{"formula": "VMn4Co10Ga5", "sg": "R-3m, #166", "xc": "DFT-r2SCAN", "average atomic basin volume of vanadium from Bader analysis [Å³]": 9.4, "average atomic basin volume of manganese from Bader analysis [Å³]": 10.5, "average atomic basin volume of cobalt from Bader analysis [Å³]": 12.2, "average atomic basin volume of gallium from Bader analysis [Å³]": 11.8}
{"formula": "Mn4Rh2As3", "sg": "Amm2", "xc": "DFT-r2SCAN", "average atomic basin volume of manganese from Bader analysis [Å³]": 11.8, "average atomic basin volume of rhodium from Bader analysis [Å³]": 17.1, "average atomic basin volume of arsenic from Bader analysis [Å³]": 18.5}
{"formula": "ZrCu2Cd", "sg": "Fm-3m, #225", "xc": "DFT-r2SCAN", "average atomic basin volume of zirconium from Bader analysis [Å³]": 14.5, "average atomic basin volume of copper from Bader analysis [Å³]": 15.7, "average atomic basin volume of cadmium from Bader analysis [Å³]": 18.1}
{"formula": "ScCrPt4Ga2", "sg": "P4/mmm", "xc": "DFT-r2SCAN", "average atomic basin volume of scandium from Bader analysis [Å³]": 9.2, "average atomic basin volume of chromium from Bader analysis [Å³]": 10.1, "average atomic basin volume of platinum from Bader analysis [Å³]": 19.5, "average atomic basin volume of gallium from Bader analysis [Å³]": 12.1}
{"formula": "Li3TcO4", "sg": "Pmmn, #59", "xc": "DFT-r2SCAN", "average atomic basin volume of lithium from Bader analysis [Å³]": 2.9, "average atomic basin volume of technetium from Bader analysis [Å³]": 11.3, "average atomic basin volume of oxygen from Bader analysis [Å³]": 15.2}
{"formula": "LuRuO4", "sg": "P21/c, #14", "xc": "DFT-r2SCAN", "average atomic basin volume of lutetium from Bader analysis [Å³]": 11.7, "average atomic basin volume of ruthenium from Bader analysis [Å³]": 9.9, "average atomic basin volume of oxygen from Bader analysis [Å³]": 12.0}
{"formula": "ErP5O14", "sg": "Pnma, #62", "xc": "DFT-r2SCAN", "average atomic basin volume of erbium from Bader analysis [Å³]": 12.4, "average atomic basin volume of phosphorus from Bader analysis [Å³]": 2.8, "average atomic basin volume of oxygen from Bader analysis [Å³]": 15.4}
{"formula": "MnGa2F6", "sg": "C2/c", "xc": "r2SCAN+U", "average atomic basin volume of manganese from Bader analysis [Å³]": 10.2, "average atomic basin volume of gallium from Bader analysis [Å³]": 13.8, "average atomic basin volume of fluorine from Bader analysis [Å³]": 15.8}
{"formula": "BaAgScS3", "sg": "P21/m, #11", "xc": "DFT-r2SCAN", "average atomic basin volume of silver from Bader analysis [Å³]": 18.1, "average atomic basin volume of barium from Bader analysis [Å³]": 26.2, "average atomic basin volume of scandium from Bader analysis [Å³]": 10.4, "average atomic basin volume of sulfur from Bader analysis [Å³]": 28.4}
{"formula": "Hf(CN2)2", "sg": "Pbcn, #60", "xc": "DFT-r2SCAN", "average atomic basin volume of hafnium from Bader analysis [Å³]": 10.8, "average atomic basin volume of carbon from Bader analysis [Å³]": 6.7, "average atomic basin volume of nitrogen from Bader analysis [Å³]": 18.6}
{"formula": "ZrRuAl5", "sg": "P4/mmm", "xc": "DFT-r2SCAN", "average atomic basin volume of zirconium from Bader analysis [Å³]": 16.1, "average atomic basin volume of ruthenium from Bader analysis [Å³]": 36.9, "average atomic basin volume of aluminum from Bader analysis [Å³]": 13.1}
{"formula": "Sr2ScHO3", "sg": "P4/nmm", "xc": "DFT-r2SCAN", "average atomic basin volume of strontium from Bader analysis [Å³]": 18.2, "average atomic basin volume of scandium from Bader analysis [Å³]": 8.4, "average atomic basin volume of oxygen from Bader analysis [Å³]": 15.3, "average atomic basin volume of hydrogen from Bader analysis [Å³]": 16.1}
{"formula": "La2IrGa2", "sg": "C2/m, #12", "xc": "DFT-r2SCAN", "average atomic basin volume of lanthanum from Bader analysis [Å³]": 24.2, "average atomic basin volume of iridium from Bader analysis [Å³]": 27.6, "average atomic basin volume of gallium from Bader analysis [Å³]": 24.3}
{"formula": "Tl2CdBr8", "sg": "C2/m, #12", "xc": "r2SCAN+rVV10", "average atomic basin volume of thallium from Bader analysis [Å³]": 23.9, "average atomic basin volume of cadmium from Bader analysis [Å³]": 17.1, "average atomic basin volume of bromine from Bader analysis [Å³]": 37.5}
{"formula": "Pb4SnPoS4", "sg": "R3m, #160", "xc": "r2SCAN+rVV10", "average atomic basin volume of lead from Bader analysis [Å³]": 25.1, "average atomic basin volume of tin from Bader analysis [Å³]": 24.2, "average atomic basin volume of polonium from Bader analysis [Å³]": 39.0, "average atomic basin volume of sulfur from Bader analysis [Å³]": 28.2}
{"formula": "Sc4C2Sb", "sg": "Cmcm, #63", "xc": "DFT-r2SCAN", "average atomic basin volume of scandium from Bader analysis [Å³]": 11.5, "average atomic basin volume of carbon from Bader analysis [Å³]": 19.3, "average atomic basin volume of antimony from Bader analysis [Å³]": 35.4}